formula & symmetry & functional & ρ [g cm⁻³] & formation energy ΔE$_{cp}$ relative to the most competing phases [meV per atom] & cohesion energy [eV atom⁻¹] \\
\hline
Hf2GeO6 & C2/c & GGA-PBE & 8.65 & 56 & 6.71 \\